Calculated properties

| Formula | Symmetry | Case | Functional | Energy of mixing [meV per atom] | Regular-solution interaction parameter [eV per shared site] | ρ [g cm⁻³] | Volume in excess of the Vegard's law prediction [%] |
|---|---|---|---|---|---|---|---|
| AgAl0.9In0.1O2 | R-3m, no. 166 | randomly mixed alloy | DFT (r2SCAN) | 17.6 | 0.783 | 6.43 | -0.1 |